Calculated properties

Formula; Symmetry; Method; Conventional cell volume (Z = 2) [Å³]
VZrO₄; #13; r2SCAN+U+rVV10; 124.1